MnPd2PtO6 (space group Cmmm) by HSE => volume per atom 11 Å^3/atom